Calculated properties

According to PBEsol, hcp Pd (space group P63/mmc) has a cell volume (2 atoms) of 29.20 Å³.

At the HSE06 level, VMo₂ (space group I4/mmm) shows a cell volume of 87.11 Å³ and a number of formula units Z of 2.